compound, space group, functional, unit-cell volume (12 atoms) [Å³]
TaW4CrN6, P-6m2, r2SCAN, 123.4